Computed values

[DFT-r2SCAN] CdKP [P-6m2]: unit cell volume (3 atoms) = 84.63 Å³
[DFT-r2SCAN] YB6 [Pm-3m]: unit cell volume = 68.37 Å³, number of formula units Z = 1
[revPBE+D3] orthorhombic GeSe (remark: D3 may have made this false): unit cell volume = 188.8 Å³, number of atoms in the cell = 8, volume per atom = 23.60 Å³
[r²SCAN+D3(BJ)-ATM] CuKSe [Cmcm]: unit cell volume (12 atoms) = 391.7 Å³
[DFT-PBEsol] L12 InAg3: unit cell volume = 70.68 Å³, number of atoms in the cell = 4
[r²SCAN+rVV10] KPd3Br7 [R3]: unit cell volume (hexagonal axes, 33 atoms) = 881.8 Å³
[DFT-r2SCAN] elpasolite AlKCs2F6: unit cell volume (40 atoms) = 696.4 Å³
[DFT-PBE] W2Ni [Fm-3m]: unit cell volume (12 atoms) = 192.7 Å³
[r²SCAN+rVV10] cubic AlP: unit cell volume (8 atoms) = 163.7 Å³
[PET-OMAD-S (machine-learned potential)] Hg3TeSe2 [Cmc2_1]: unit cell volume = 735.6 Å³, number of atoms in the cell = 24, volume per atom = 30.65 Å³
[DFT-r2SCAN] UNa3N3 [I4/mcm]: unit cell volume = 411.3 Å³, number of formula units Z = 4
[MACE-MPA-0 (machine-learned potential)] SnAl2PbO6 [R32]: unit cell volume (hexagonal axes, Z = 3) = 331.6 Å³